Calculated properties

With r2SCAN, we obtain for the (110) surface of Ti2NbSn (Cmcm) an E<sub>vac</sub> − E<sub>F</sub> of 4.2 eV.
With HSE06+SOC, we obtain for holes in tetragonal BiOI (P4/nmm) a S at carrier concentration 1e+18 cm⁻³ and T = 600 K of 767 μV K⁻¹, a S at carrier concentration 1e+19 cm⁻³ and T = 600 K of 569 μV K⁻¹, a S at carrier concentration 1e+20 cm⁻³ and T = 600 K of 372 μV K⁻¹ and a S at carrier concentration 1e+21 cm⁻³ and T = 600 K of 182 μV K⁻¹.
Calculations on OsGe (P2<sub>1</sub>3) with MS1 yield a mean atomic volume of 14 A^3/atom.
Calculations on Ca<sub>2</sub>RhPd (P4/mmm) with r2SCAN yield an average QTAIM atomic volume of Ca of 13.0 Å3, an average QTAIM atomic volume of Rh of 27.8 Å3 and an average QTAIM atomic volume of Pd of 27.9 Å3.
With r2SCAN, we obtain for CaInAlS<sub>4</sub> (Cmcm) an elastic stiffness constant C<sub>11</sub> of 95.6 GPa, an elastic stiffness constant C<sub>12</sub> of 23.1 GPa, an elastic stiffness constant C<sub>13</sub> of 23.9 GPa, an elastic stiffness constant C<sub>22</sub> of 119 GPa, an elastic stiffness constant C<sub>23</sub> of 44.3 GPa and an elastic stiffness constant C<sub>33</sub> of 119 GPa.
With r2SCAN+rVV10, we obtain for Sr2InSbTe5 (Cmc21) a ⟨q<sub>Bader</sub>⟩(Sr) of 1.50 e, a ⟨q<sub>Bader</sub>⟩(In) of 0.77 e, a ⟨q<sub>Bader</sub>⟩(Sb) of 0.66 e and a ⟨q<sub>Bader</sub>⟩(Te) of -0.89 e.
Calculations on Zr3NiPd3As4 (Pm) with r2SCAN yield an electronic density of states at the Fermi level N(E<sub>F</sub>) of 0.12 per eV per atom.
Calculations on Ta<sub>2</sub>TiC<sub>3</sub> (P4/nmm) with HSE06 yield a computed bandgap energy of 0.0 eV.